First-principles data

## rhombohedral CaMg₂Ni₉ (R3̄m)
r²SCAN+DMFT at 600 K with a fixed double counting results
proportion of states on the magnetic ions at the poorer edge of the DMFT band gap, defined as 0 if the gap is absent or set by a broad band: 0.00 %